With DFT (LDA), we obtain for rhombohedral Ti3Nb2N5 (R-3m) a conventional cell volume (hexagonal axes) of 288.2 Å³, a number of formula units Z of 3 and a volume per atom of 9.606 Å³.

Calculations on monoclinic ordered Ta0.75Nb0.25NO (Cm) with DFT-PBE yield a conventional cell volume (24 atoms) of 329.6 Å³.

With GAM, we obtain for hexagonal HfTaNb4N6 (P-6m2) a conventional cell volume of 130.7 Å³, a number of atoms in the cell of 12 and a volume per atom of 10.89 Å³.

With r2SCAN+rVV10, we obtain for monoclinic Ag3ZrTeI5 (Cm) a conventional cell volume of 689.4 Å³ and a number of atoms in the cell of 20.